DFT results

formula; symmetry; theory; result
CsH4K3; I4/mmm; r2SCAN+D3(BJ); unit cell volume (16 atoms) 396.9 Å³
CaO7Sr2Zr2; I4mm; PBE; "unit cell volume 359.1 Å³; number of atoms in the cell 24"